First-principles data

With r2SCAN, we obtain for Ba2ZnTeO6 in Fm-3m, cubic a bandgap temperature coefficient dE_g/dT at 300 K of -0.70 meV/K, a zero-point renormalisation (ZPR) of Eg of -376 meV, a vibrational correction to the energy gap at 300 K including zero-point motion of -498 meV, a ΔEg (0 K → 300 K) of -122 meV and an isotropic average of the electronic dielectric tensor of 4.30.